Computed values

Formula & Space group & Functional & Result \\
\hline
rutile TiO$_{2}$ & P4$_{2}$/mnm & SevenNet-0 (machine-learned potential) & volume of the unit cell 64.21 Å³; number of atoms in the cell 6; volume per atom 10.70 Å³ \\
HfRu$_{3}$N$_{4}$ & Pm$\bar{3}$m & r2SCAN+D3(BJ) & volume of the unit cell 82.23 Å³; number of atoms in the cell 8; volume per atom 10.28 Å³ \\
Mg$_{2}$Zn$_{2}$OTe$_{3}$ & Cm & MACE-MPA-0 (machine-learned potential) & volume of the unit cell (16 atoms) 408.5 Å³ \\
rock salt SrS & Fm$\bar{3}$m & r2SCAN & volume of the unit cell 220.7 Å³; number of atoms in the cell 8 \\